Y6PtSn2 in P-62m; r2SCAN; Pt local moment 0.06 Bohr magnetons; Sn local moment -0.07 Bohr magnetons
Ba2CuF6 in Cmce; r²SCAN+U; Cu local moment 0.79 Bohr magnetons
PbFeIn$_{2}$O$_{6}$ in R3, rhombohedral; r²SCAN+U; Pb local moment -0.10 Bohr magnetons; Fe local moment 3.95 Bohr magnetons
TiBe2 in Fd-3m; r2SCAN; Ti local moment 0.88 Bohr magnetons
CsPaSe$_{2}$ in P2$_{1}$/m, monoclinic; r²SCAN+rVV10; Pa local moment 1.33 Bohr magnetons
CeTcIrSi$_{2}$ in I-4m2, tetragonal; r2SCAN; Ce local moment 0.84 Bohr magnetons
CrMnAu$_{2}$ in I-4m2, tetragonal; r2SCAN; Cr local moment -3.70 Bohr magnetons; Mn local moment 4.09 Bohr magnetons
Co$_{3}$Rh in Pmmn, orthorhombic; r2SCAN; Rh local moment 0.84 Bohr magnetons
NaCaMnBr$_{6}$ in P312, trigonal; r²SCAN+U+rVV10; Mn local moment 4.18 Bohr magnetons; Br local moment -0.05 Bohr magnetons
MnFe3 in P63/mmc; r2SCAN; Mn local moment -3.83 Bohr magnetons; Fe local moment 2.40 Bohr magnetons
CuZn$_{3}$W$_{4}$O$_{16}$ in P2, monoclinic; r2SCAN; Cu local moment 0.71 Bohr magnetons
NaSrVF$_{6}$ in P312, trigonal; r²SCAN+U; V local moment 1.55 Bohr magnetons
Fe$_{4}$CoRh$_{3}$ in P4/mmm, tetragonal; r2SCAN; Co local moment 1.99 Bohr magnetons
CrCoAs$_{2}$ in Pmn2$_{1}$, orthorhombic; r2SCAN; Cr local moment 2.59 Bohr magnetons; Co local moment 0.99 Bohr magnetons
K$_{2}$NaTiF$_{6}$ in Immm, orthorhombic; r²SCAN+U; Ti local moment 0.72 Bohr magnetons
layered double perovskite BaLaCo$_{2}$O$_{6}$; r2SCAN; Co local moment 1.98 Bohr magnetons